DFT results

Formula; Space group; Theory; net magnetic moment excluding Nd 4f moments [μB per formula unit]
NdYbS₃; Cmcm, orthorhombic; r2SCAN; 0.00